DFT results

With r2SCAN+rVV10, we obtain for rhombohedral Ta2CSb2 [R-3m, no. 166] (remark: elastically unstable) an elastic constant (C11) of 185 GPa, an elastic constant (C12) of 80.4 GPa, an elastic constant (C13) of 18.4 GPa, an elastic constant (C33) of 60.0 GPa, an elastic constant (C44) of -1.5 GPa and an elastic constant (C14) of -1.0 GPa. With r2SCAN meta-GGA, we obtain for monoclinic BaAuO2 [C2/m, no. 12] an elastic constant (C44) of 17.4 GPa, an elastic constant (C55) of 34.4 GPa, an elastic constant (C66) of 24.0 GPa, an elastic constant (C15) of 0.1 GPa, an elastic constant (C25) of 0.4 GPa and an elastic constant (C35) of 1.1 GPa. Calculations on Be2Ge2AsP3 [C2] with r2SCAN meta-GGA yield an elastic constant (C11) of 177 GPa, an elastic constant (C12) of 52.7 GPa, an elastic constant (C13) of 33.9 GPa, an elastic constant (C22) of 155 GPa, an elastic constant (C23) of 53.6 GPa and an elastic constant (C33) of 173 GPa. With r2SCAN meta-GGA, we obtain for tetragonal CoGaSn2Te [P4/mmm, no. 123] an elastic constant (C11) of 133 GPa, an elastic constant (C12) of 56.1 GPa, an elastic constant (C13) of 39.3 GPa, an elastic constant (C33) of 141 GPa, an elastic constant (C44) of 35.5 GPa and an elastic constant (C66) of 39.4 GPa. Calculations on orthorhombic La2Ni3Si [Fmmm, no. 69] with r2SCAN meta-GGA yield an elastic constant (C44) of 12.3 GPa, an elastic constant (C55) of 25.7 GPa and an elastic constant (C66) of 11.2 GPa. Calculations on hexagonal LaAg5 [P6/mmm, no. 191] with r2SCAN meta-GGA yield an elastic constant (C11) of 119 GPa, an elastic constant (C12) of 63.3 GPa, an elastic constant (C13) of 64.2 GPa, an elastic constant (C33) of 136 GPa and an elastic constant (C44) of 23.4 GPa. With r2SCAN meta-GGA, we obtain for tetragonal MnNi2Pd [P4/mmm, no. 123] an elastic constant (C11) of 252 GPa, an elastic constant (C12) of 142 GPa, an elastic constant (C13) of 143 GPa, an elastic constant (C33) of 234 GPa, an elastic constant (C44) of 127 GPa and an elastic constant (C66) of 118 GPa. With r2SCAN meta-GGA, we obtain for orthorhombic Ta3O7F [Cmmm, no. 65] an elastic constant (C11) of 449 GPa, an elastic constant (C12) of 197 GPa, an elastic constant (C13) of 64.3 GPa, an elastic constant (C22) of 478 GPa, an elastic constant (C23) of 50.2 GPa and an elastic constant (C33) of 764 GPa.